crystal	space group	functional	result
orthorhombic BaTaNbO6	Pmc2_1	r2SCAN, quasi-harmonic to first order	mean linear thermal expansion at 300 K by r2SCAN 7.0 10⁻⁶/K; mean linear thermal expansion from 300 to 1000 K by r2SCAN 7.9 10⁻⁶/K; mean Grüneisen parameter at 300 K by r2SCAN 1.08; thermal pressure coefficient at 300 K by r2SCAN 2.48 MPa/K
cubic Cs2ZnPdF6	Fm-3m	r2SCAN+rVV10, quasi-harmonic to first order	mean linear thermal expansion at 300 K by r2SCAN 16.4 10⁻⁶/K; mean linear thermal expansion from 300 to 1000 K by r2SCAN 17.6 10⁻⁶/K; mean Grüneisen parameter at 300 K by r2SCAN 1.59
thiogallate-type CdAl2S4	-	r2SCAN, quasi-harmonic to first order	mean linear thermal expansion at 300 K by r2SCAN 6.6 10⁻⁶/K; mean linear thermal expansion from 300 to 1000 K by r2SCAN 7.5 10⁻⁶/K; mean Grüneisen parameter at 300 K by r2SCAN 0.55
cubic PtAlGe	F-43m	r2SCAN, quasi-harmonic to first order	mean linear thermal expansion at 300 K by r2SCAN 9.2 10⁻⁶/K; mean linear thermal expansion from 300 to 1000 K by r2SCAN 9.7 10⁻⁶/K; mean Grüneisen parameter at 300 K by r2SCAN 1.65; thermal pressure coefficient at 300 K by r2SCAN 3.70 MPa/K